## Zr4TiN5 (I4/m)
linear response in r²SCAN results
electron-phonon coupling parameter λel-ph: 0.98

## Hf4TiC5 (No. 166)
linear response in r²SCAN results
electron-phonon coupling parameter λel-ph: 0.21

## Cu3SiSe4 (No. 121)
linear response in r²SCAN results
electron-phonon coupling parameter λel-ph: 0.29